Within r2SCAN+D3, a-Ge₀.₂₂As₀.₃₂Te₀.₀₇₈Se₀.₃₈₂ (remark: a learned potential made the glass) is found to have an energy of formation of -0.039 eV/atom.

Within r2SCAN+D3, a-Ga₀.₁₃Sb₀.₁₉Se₀.₆₈ (remark: a learned potential made the glass) is found to have an energy of formation of -0.249 eV/atom.

Within r2SCAN, a-SiLaOxNy (Si:La = 83:17, O:N = 80:20) (remark: a learned potential made the glass) is found to have an energy of formation of -2.607 eV/atom.

a-Si₀.₄₁Al₀.₃₁Y₀.₂₈O₁.₇₀₅ was studied in r2SCAN (remark: a learned potential made the glass), where its energy of formation equals -3.228 eV/atom.

a-SiSrScOxNy (Si:Sr:Sc = 49:26:25, O:N = 78:22) was studied in r2SCAN (remark: a learned potential made the glass), where its energy of formation equals -2.806 eV/atom.

Within r2SCAN+D3, amorphous Ge29Si10S40.3Se20.7 (remark: a learned potential made the glass) is found to have an energy of formation of -0.332 eV/atom.

Within r2SCAN+D3, a-Ge₀.₃₁Si₀.₀₈Se₀.₆₁ (remark: a learned potential made the glass) is found to have an energy of formation of -0.233 eV/atom.

a-SiLaOxNy (Si:La = 87:13, O:N = 73:27) was studied in r2SCAN (remark: a learned potential made the glass), where its energy of formation equals -2.431 eV/atom.